| crystal | space group | case | observed | method | remark | result |
|---|---|---|---|---|---|---|
| Sr5As2P6 | C2/m, #12 | - | - | r²SCAN+rVV10 | - | me* at 2° from [101] 0.33 m_0; conduction-band effective mass along b 0.60 m_0; me* at 6° from [10−1] 0.85 m_0 |
| Sn3Ca5H | I4/mcm, #140 | - | - | DFT (r2SCAN) | - | elastic stiffness constant C11 80.8 GPa; elastic stiffness constant C12 17.8 GPa; elastic stiffness constant C13 27.2 GPa; elastic stiffness constant C33 53.8 GPa; elastic stiffness constant C44 27.4 GPa; elastic stiffness constant C66 30.3 GPa |
| Sr2YPt4Ga3 | P-4m2 | - | - | DFT (r2SCAN) | - | perceptual lightness L* 75; redness (a*) 4; CIELAB yellow-blue coordinate b* 1; C*ab 4 |
| GaZn2AgSe4 | I-42m, #121 | Zn-site vacancy (VZn) | - | hybrid DFT (HSE06) | - | (2+/0) transition level above the valence band 0.21 eV; (2+/0) transition level below the conduction band 1.63 eV |
| NpY2O6 | Immm, #71 | - | - | r²SCAN+U | - | mean Y Bader volume 11.9 Å3; mean Np Bader volume 13.5 Å3; mean O Bader volume 12.5 Å3 |
| ZnBa2Sb2 | Ibam, #72 | substitutional vanadium on the Zn site | - | r²SCAN+rVV10 with HSE06 band edges | - | zero-phonon transition energy for hole capture by the q = 0 defect 0.49 eV; reorganization energy for hole capture by the q = 0 defect 0.19 eV; average phonon energy for hole capture in charge state 0 14 meV; lower bound to the Huang-Rhys S factor for hole capture at a centre in charge state 0 13.4; classical energy barrier for hole capture by multiphonon emission at charge 0 0.12 eV; PL peak position for radiative hole capture by the 0 charge state 0.30 eV |
| C11H13ON4Cl | P1, #1 | - | - | r²SCAN+rVV10 | - | density-of-states mass of conduction electrons 3.8 m_0; Nc at 300 K 1.9e+20 cm^-3; CB1–CB2 separation 0.62 eV; hole eff. mass 4.4 m_0; m*_DOS,h 6.6 m_0; Nv at 300 K 4.3e+20 cm^-3 |
| C8H20Br2CoO6 | P-1 | - | - | r²SCAN+rVV10 | - | isochoric specific heat capacity (298 K) 0.809 kJ/(kg K) |
| La2Ni4BiSb3 | P-4m2 | - | - | DFT (r2SCAN) | - | avg. Im ε_inter for λ from 800 to 2500 nm 30 |
| HfTi3CN3 | P4/mmm, #123 | +3% [110] uniaxial strain | - | OFR2 | - | computed band gap 0.00 eV |
| InCdHgNaTe4 | I-4, #82 | - | - | DFT (r2SCAN) | - | net magnetization 0.00 μ_B/atom |
| bismuth trioxide | P4_2/nmc, #137 | - | - | DFT (r2SCAN) | - | ab-plane effective electron mass 0.31 m_0; electron effective mass me* along the c direction 0.38 m_0 |
| TlNa2PBr6 | R-3, #148 | - | - | rSCAN | doubtful: it includes the strain energy of another functional's geometry | formation enthalpy -1.10 eV/atom |
| Pd12InGa3 | P4/mmm | - | - | DFT (r2SCAN) | - | volume 15.0 A^3/atom |
| Fe6Ta7 | R-3m, #166 | - | - | DFT (r2SCAN) | - | formation enthalpy -0.09 eV/atom |
| ScAg5F8 | C2, #5 | holes | - | r²SCAN + SOC | The undoped crystal's own electrons and holes change the coefficient by 10 μV/K or more up to 10¹⁹ per cm³ at 900 K, and the second set's often at heavier doping and lower temperature too. Those values, of which some even have their sign reversed, hang on the gap, and on giving electrons and holes the same relaxation time. r2SCAN usually makes a gap too narrow. HSE06 gives these bands a gap of 2.71 eV; The holes are so heavy that they may hop rather than move in bands, which the calculation assumes | S at carrier concentration 1e+18 cm⁻³ and T = 300 K 762 μV/K; S at carrier concentration 1e+19 cm⁻³ and T = 300 K 564 μV/K; S at carrier concentration 1e+20 cm⁻³ and T = 300 K 366 μV/K; S at carrier concentration 1e+21 cm⁻³ and T = 300 K 170 μV/K |
| SnMg2SiN4 | Pmn2_1, #31 | - | - | DFT (r2SCAN) | - | net magnetization 0.00 μ_B/atom |
| MoY2Ba3O9 | Immm, #71 | - | - | r²SCAN shifted to the HSE06 gap | - | energy at which direct absorption first reaches 1 per micrometre 2.92 eV; computed offset of the absorption onset above the band gap 0.15 eV; energy at which direct absorption first reaches 10 per micrometre 4.08 eV; direct-transition absorption coefficient α(589 nm) 0.00 per μm; theoretical maximum power conversion efficiency of a 0.5 μm thick solar cell from direct absorption 3.9 % |
| potassium trihydrogen selenite | Pbcn, #60 | - | formation enthalpy -1329.1 kJ/mol (polycrystal, 298.15 K, solution calorimetry) | DFT (r2SCAN) | - | formation enthalpy -1.09 eV/atom |
| Ba2TlSbO6 | Fm-3m | -1.5% biaxial strain in the (001) plane | - | DFT (r2SCAN) | - | strain energy per atom 5.670 meV per atom; half-trace of the in-plane stress tensor (compression negative) -3.996 GPa |
| tetragonal lanthanum oxytelluride (101) deposited on CaFe2O4-type strontium yttrium oxide (100) | - | - | - | r²SCAN+rVV10 with HSE06 band edges | - | valence band offset Ev(La2O2Te) − Ev(SrY2O4) 2.17 eV; conduction band offset Ec(La2O2Te) − Ec(SrY2O4) -0.511 eV |
| Sc2TmTl3Te6 | C2/m, #12 | - | - | r²SCAN+rVV10 | - | conduction-band effective mass 0.82 m_0 |
| PdSrO3 | P6_3mc, #186 | - | - | r²SCAN shifted to the HSE06 gap | - | energy at which direct absorption first reaches 1 per micrometre 3.88 eV; computed offset of the absorption onset above the band gap 0.60 eV; energy at which direct absorption first reaches 10 per micrometre 4.00 eV; direct-transition absorption coefficient α(589 nm) 0.00 per μm; theoretical maximum power conversion efficiency of a 0.5 μm thick solar cell from direct absorption 0.3 % |
| Al2CuNiLa (100) surface | P4/nmm, #129 | d_slab = 4.2 Å | - | DFT (PBEsol) | - | work function 3.05 eV |
| InIrY3 | Fmmm, #69 | - | - | DFT (r2SCAN) | - | Drude plasma frequency 2.28 eV; r.m.s. Fermi speed 2.73 ×10⁵ m/s; λ × ρ0 28.2 ×10⁻¹⁶ Ω m²; lowest free-carrier plasma energy 2.02 eV; maximum plasma frequency 2.54 eV; ρλ product along the best axis 23.0 ×10⁻¹⁶ Ω m² |
| BiAg5Y6 | Immm, #71 | - | - | DFT (r2SCAN) | - | n(Y 4d) per atom summed over filled states 2.1; occupied Y 4d band centre relative to EF -2.03 eV; n(Ag 4d) per atom summed over filled states 9.7; occupied Ag 4d band centre relative to EF -5.20 eV; n(Bi 6s) per atom summed over filled states 1.6; occupied Bi 6s band centre relative to EF -11.72 eV |
| olivine-type SnMg2S4 | - | substitutional N on the S site (NS), 4c site (0.41, 0.25, 0.3) | - | r²SCAN with HSE06 band edges | - | zero-phonon transition energy for electron capture by the q = 0 defect 2.39 eV; lattice reorganization energy λ (e⁻ capture, initial q = 0) 0.79 eV; mean phonon energy of the q → q − 1 electron-capture transition with q = 0 32 meV; lower bound on the HR factor for electron capture at charge 0 24.5; classical ΔEb for nonradiative electron capture at charge 0 0.80 eV; luminescence band maximum for radiative capture of an electron by the defect with charge 0 1.60 eV |
| Ca2N2Br | C2/c, #15 | - | - | DFT (r2SCAN) | - | wavelength at the reflectance minimum 570 nm; reflectance at the dip 10 % |
| AuCu4Y5 | P4/mmm, #123 | - | - | DFT (r2SCAN) | - | bulk modulus K 78 GPa |
| Pd2Sr3Sb4 (100) surface | C2/m, #12 | terminated by Sr over Pd | - | r²SCAN+rVV10 | - | work function 2.32 eV |
| PtK2 | Fm-3m, #225 | - | - | DFT (r2SCAN) | - | bulk modulus K 17 GPa |
| NpAg2SrBr8 | P-1, #2 | - | - | r²SCAN+rVV10 | - | conduction-band effective mass 16.00 m_0 |